InGaAs2 [P3m1] by DFT-PBE => unit cell volume 106.7 Å³, number of formula units Z 1
BaSn2AsN [P1] by DFT-r2SCAN => unit cell volume 2597 Å³, number of atoms in the cell 80
In6N5As [P31m] by DFT-r2SCAN => unit cell volume 207.6 Å³, number of atoms in the cell 12, volume per atom 17.30 Å³
HfSiO4 [Cmmm] by SevenNet-0 (machine-learned potential) => unit cell volume 123.5 Å³, number of atoms in the cell 12
TiTaCu2 [Fm-3m] by PET-MAD-S 1.6 (machine-learned potential) => unit cell volume (16 atoms) 232.9 Å³
TaV2C2 [R-3m] by TPSS => unit cell volume (hexagonal axes, 15 atoms) 166.5 Å³, volume per atom 11.10 Å³
Ca3MgSb3 [R3c] by DFT-r2SCAN => unit cell volume (hexagonal axes, 42 atoms) 1209 Å³
tetradymite-type Hf2PTe2 [R-3m] by optB86b-vdW => unit cell volume (hexagonal axes) 365.4 Å³, number of formula units Z 3
FeNi2Te4 [C2/m] by PET-OMat-S (machine-learned potential) => unit cell volume 281.9 Å³, number of formula units Z 2
Nb4VN5 [Amm2] by vdW-DF-cx => unit cell volume (Z = 2) 206.7 Å³, volume per atom 10.33 Å³
WRhCo2 [P4/mmm] by DFT-PBEsol => unit cell volume 48.64 Å³, number of formula units Z 1
Zr2CN [P4/mmm] by DFT-r2SCAN => unit cell volume (4 atoms) 50.22 Å³